Calculations on LiAg3O2 (space group Ibam) (element: Ag) with r²SCAN, harmonic, at constant volume yield a harmonic heat capacity at 298 K by r2SCAN of 129.6 J/(mol K).

With r²SCAN, harmonic, at constant volume, we obtain for Na2MgGeTe4 (space group I-42m) a harmonic heat capacity at 298 K by r2SCAN of 192.8 J/(mol K).

With r²SCAN, harmonic, at constant volume, we obtain for LiNi4Zn8 (space group I4/mmm) a harmonic heat capacity at 298 K by r2SCAN of 304 J/(mol K).

With r²SCAN, harmonic, at constant volume, we obtain for MnFeNi2B3 (space group Pnma) a harmonic heat capacity at 298 K by r2SCAN of 133.0 J/(mol K).

With r²SCAN, harmonic, at constant volume, we obtain for Ti4Sb3 (space group I-43d) a harmonic heat capacity at 298 K by r2SCAN of 165.2 J/(mol K).

Calculations on LiHf3Re2 (space group P-3m1) with r²SCAN, harmonic, at constant volume yield a harmonic heat capacity at 298 K by r2SCAN of 139.2 J/(mol K).

Calculations on Cs2Te3 (space group Cmc21) with r²SCAN, harmonic, at constant volume yield a harmonic heat capacity at 298 K by r2SCAN of 123.0 J/(mol K).

Calculations on Ga2Al2Hf3Sn2O16 (space group C2/m) with r²SCAN, harmonic, at constant volume yield a harmonic heat capacity at 298 K by r2SCAN of 458 J/(mol K).